Computed values

Task: estimate the DFT-r2SCAN result for spinel ZnIn2O4 in Fd-3m.
Answer: E_form -1.76 eV atom⁻¹

Q: What does DFT-r2SCAN give for BaGd2Si3O10 in P21/m?
A: The E_form is -3.39 eV atom⁻¹.